Calculations on Be2Li2S3 (space group C2/c) with r2SCAN yield a mean Bader basin volume V_Bader of Li of 3.6 Å3, a mean Bader basin volume V_Bader of Be of 2.0 Å3 and a mean Bader basin volume V_Bader of S of 30.8 Å3.
With r2SCAN, we obtain for C2PSnZr4 (space group P-6m2) a mean Bader basin volume V_Bader of Zr of 13.4 Å3, a mean Bader basin volume V_Bader of Sn of 29.6 Å3, a mean Bader basin volume V_Bader of C of 15.4 Å3 and a mean Bader basin volume V_Bader of P of 21.9 Å3.
Calculations on In4La5Zn (space group P4/mmm) with r2SCAN yield a mean Bader basin volume V_Bader of La of 26.2 Å3, a mean Bader basin volume V_Bader of Zn of 27.0 Å3 and a mean Bader basin volume V_Bader of In of 35.7 Å3.
With r2SCAN, we obtain for AgSrZn2 (space group R3m) a mean Bader basin volume V_Bader of Sr of 22.2 Å3, a mean Bader basin volume V_Bader of Ag of 27.6 Å3 and a mean Bader basin volume V_Bader of Zn of 22.2 Å3.
Calculations on BiSr3Zn3 (space group P63/m) with r2SCAN yield a mean Bader basin volume V_Bader of Sr of 24.0 Å3, a mean Bader basin volume V_Bader of Zn of 26.1 Å3 and a mean Bader basin volume V_Bader of Bi of 66.0 Å3.
Calculations on AuNi3Pt2 (space group P4/mmm) with r2SCAN yield a mean Bader basin volume V_Bader of Ni of 10.2 Å3, a mean Bader basin volume V_Bader of Pt of 16.5 Å3 and a mean Bader basin volume V_Bader of Au of 17.1 Å3.
With r²SCAN+rVV10, we obtain for Rb2NaPbBr5 (space group Cmc21) a mean Bader basin volume V_Bader of Rb of 28.6 Å3, a mean Bader basin volume V_Bader of Na of 10.2 Å3, a mean Bader basin volume V_Bader of Pb of 25.9 Å3 and a mean Bader basin volume V_Bader of Br of 43.1 Å3.
With r2SCAN, we obtain for CeAl2 (space group Fd-3m) a mean Bader basin volume V_Bader of Ce of 22.5 Å3 and a mean Bader basin volume V_Bader of Al of 20.6 Å3.
Calculations on HZO (space group P21/c) with r2SCAN yield a mean Bader basin volume V_Bader of Hf of 10.0 Å3, a mean Bader basin volume V_Bader of Zr of 10.1 Å3 and a mean Bader basin volume V_Bader of O of 14.0 Å3.
With r²SCAN+rVV10, we obtain for Ba2AlSnSe5 (space group Cmc21) a mean Bader basin volume V_Bader of Ba of 26.8 Å3, a mean Bader basin volume V_Bader of Al of 6.7 Å3, a mean Bader basin volume V_Bader of Sn of 20.6 Å3 and a mean Bader basin volume V_Bader of Se of 35.9 Å3.
With r²SCAN+U+rVV10, we obtain for Cl8Cs3Cu2Mn (space group P21/m) a mean Bader basin volume V_Bader of Cs of 36.9 Å3, a mean Bader basin volume V_Bader of Cu of 14.2 Å3, a mean Bader basin volume V_Bader of Mn of 11.1 Å3 and a mean Bader basin volume V_Bader of Cl of 30.9 Å3.
With r²SCAN+rVV10, we obtain for C7H19Cl2IrOP2 (space group Pc) a mean Bader basin volume V_Bader of Ir of 17.0 Å3, a mean Bader basin volume V_Bader of H of 7.0 Å3, a mean Bader basin volume V_Bader of C of 12.2 Å3, a mean Bader basin volume V_Bader of P of 9.3 Å3, a mean Bader basin volume V_Bader of O of 20.5 Å3 and a mean Bader basin volume V_Bader of Cl of 31.5 Å3.